Simulation summary

GeSeBr (C2/m) by r2SCAN+rVV10 -> electron mass (along b) 0.19 m_e, electron mass (at 4° from a) 1.0 m_e, electron mass (at 4° from the normal to the ab plane) 4.8 m_e
monoclinic C₂H₄AgN₃S₂ (P2₁/c) by r2SCAN+rVV10 -> electron mass (along a) 1.7 m_e, electron mass (normal to the ab plane) 6.2 m_e, electron mass (along b) 11 m_e
monoclinic Na₂ZrGeO₅ (P2₁/c) by DFT (r2SCAN) -> electron mass (normal to the bc plane) 0.48 m_e, electron mass (along c) 0.53 m_e, electron mass (along b) 0.57 m_e
hexagonal copper(III) fluoride (CuF₃) (P6₃22) by DFT (r2SCAN) -> electron mass (in the ab plane) 5.1 m_e, electron mass (along c) 2.9 m_e
monoclinic C₄H₈F₂O₆Pb₂S₂ (C2/c) by r2SCAN+rVV10 -> electron mass (along b) 1.3 m_e, electron mass (along c) 1.5 m_e
trigonal RbZnRuBr₆ (P312) by r2SCAN+rVV10 -> electron mass (in the ab plane) 3.9 m_e, electron mass (along c) 19 m_e
hexagonal BaPdO₃ (P6₃cm) by DFT (r2SCAN) -> electron mass (in the ab plane) 4.4 m_e, electron mass (along c) 1.1 m_e
PaGeO4Br (C2/m) by DFT (r2SCAN) -> electron mass (at 12° from c) 41 m_e
tetragonal Ba₂CuO₂I₂ (I4/mmm) by r2SCAN+rVV10 -> electron mass (in the ab plane) 0.66 m_e
orthorhombic Cs₂SiP₂ (Ibam) by r2SCAN+rVV10 -> electron mass (along c) 0.71 m_e, electron mass (along b) 0.73 m_e, electron mass (along a) 0.77 m_e
rhombohedral Mg₃Ni₃PdO₈ (R3̄m) by r2SCAN+U -> electron mass (in the ab plane) 0.96 m_e, electron mass (along c) 0.91 m_e
monoclinic TlCu₃Se₂ (C2/m) by DFT (r2SCAN) -> electron mass (at 13° from the normal to the bc plane) 0.27 m_e, electron mass (along b) 0.32 m_e, electron mass (at 13° from c) 0.65 m_e
monoclinic C₁₇H₁₁IN₆ (Cc) by r2SCAN+rVV10 -> electron mass (at 17° from the normal to the bc plane) 5.7 m_e, electron mass (along b) 14 m_e, electron mass (at 17° from c) 17 m_e
monoclinic US₂Br₂ (C2/m) by r2SCAN+rVV10 -> electron mass (at 9° from the normal to the bc plane) 9.4 m_e, electron mass (at 9° from c) 35 m_e
triclinic Rb₄CuCo₂O₇ (P1̄) by r2SCAN+U -> electron mass (along [01−1]) 20 m_e, electron mass (at 2° from [011]) 41 m_e
orthorhombic CsTl₃Cl₄ (Cmmm) by r2SCAN+rVV10 -> electron mass (along c) 0.34 m_e, electron mass (along a) 0.34 m_e, electron mass (along b) 1.6 m_e
orthorhombic Na₃Pm₂(BO₃)₃ (Amm2) by DFT (r2SCAN) -> electron mass (along a) 0.52 m_e, electron mass (along c) 0.53 m_e, electron mass (along b) 0.64 m_e
monoclinic Ca₂NiIrO₆ (P2₁/c) by r2SCAN+U -> electron mass (at 9° from the normal to the bc plane) 3.7 m_e, electron mass (at 9° from c) 4.4 m_e, electron mass (along b) 7.6 m_e
hexagonal Rb₂NpSi₃O₉ (P6₃/m) by DFT (r2SCAN) -> electron mass (along c) 11 m_e
C12H14Br2N2O4Zn (P-1) by r2SCAN+rVV10 -> electron mass (at 5° from [1−10]) 13 m_e, electron mass (at 12° from [110]) 34 m_e
monoclinic FrTi₂Cl₇ (P2₁/m) by r2SCAN+U+rVV10 -> electron mass (along c) 9.7 m_e
triclinic La₃NpO₇ (P1̄) by DFT (r2SCAN) -> electron mass (at 6° from c) 17 m_e, electron mass (at 6° from b) 28 m_e
tetragonal magnesium indium sulfide (MgIn₂S₄) (I4̄2m) by r2SCAN+rVV10 -> electron mass (in the ab plane) 0.23 m_e, electron mass (along c) 0.26 m_e
orthorhombic KMnAuS₂ (Cmme) by r2SCAN+rVV10 -> electron mass (along c) 0.45 m_e, electron mass (along a) 0.59 m_e, electron mass (along b) 0.85 m_e
monoclinic copper selenite (CuSeO₃) (P2₁/c) by DFT (r2SCAN) -> electron mass (along b) 3.3 m_e, electron mass (at 7° from c) 9.1 m_e, electron mass (at 7° from the normal to the bc plane) 29 m_e
triclinic C₈H₆O₆Pb (P1̄) by r2SCAN+rVV10 -> electron mass (at 21° from the normal to the bc plane) 2.6 m_e, electron mass (at 23° from [110]) 4.3 m_e, electron mass (at 4° from c) 8.6 m_e
triclinic niobium pentoxide (Nb₂O₅) (P1) by DFT (r2SCAN) -> electron mass (along a) 0.42 m_e, electron mass (at 16° from [111]) 1.0 m_e, electron mass (at 13° from [01−1]) 1.6 m_e [observed: Nb2O5 (α): electron mass 4 m_e (oxygen-deficient, n-type, Seebeck effect)]
monoclinic Ag₂Zn(CO₃)₂ (C2/m) by DFT (r2SCAN) -> electron mass (along b) 0.42 m_e, electron mass (at 12° from a) 0.51 m_e, electron mass (at 12° from the normal to the ab plane) 0.82 m_e
orthorhombic AgNpSbS₄ (Imma) by r2SCAN+rVV10 -> electron mass (along b) 5.0 m_e, electron mass (along c) 41 m_e
monoclinic Rb₃GaF₆ (P2₁/c) by DFT (r2SCAN) -> electron mass (at 6° from c) 0.51 m_e, electron mass (across that direction) 0.50 m_e
C8H11N7O5 (P-1) by r2SCAN+rVV10 -> electron mass (at 2° from b) 4.4 m_e
C2H5N3S2 (P21) by r2SCAN+rVV10 -> electron mass (at 5° from [101]) 2.2 m_e, electron mass (along b) 6.7 m_e, electron mass (at 23° from a) 17 m_e